When electron transport in GeB₄O₇ (space group Pmn2₁, No. 31) is calculated with r²SCAN + SOC, the highest power factor over relaxation time (300 K) is 3.8 ×10¹⁰ W/(m K² s), the highest power factor over relaxation time (600 K) is 9.9 ×10¹⁰ W/(m K² s) and the highest power factor over relaxation time (900 K) is 16 ×10¹⁰ W/(m K² s).

When the 189Os Mössbauer resonance in Ce₂OsRhAs₂O₂ (space group P4̄m2, No. 115) is calculated with r2SCAN, the isomer shift against a source of ¹⁸⁹Ir (Os) is 0.71 mm/s.